| Compound | Symmetry | System | Functional | Seebeck coefficient without doping at 600 K, with scattering in proportion to the density of states [μV/K] |
|---|---|---|---|---|
| Li₄SrBi₂ | P6₃/mmc, hexagonal | temperature: 600, bands: hse06 | Boltzmann transport with scattering in proportion to the density of states (r2SCAN's bands fitted to HSE06's, with spin-orbit coupling) | 262 |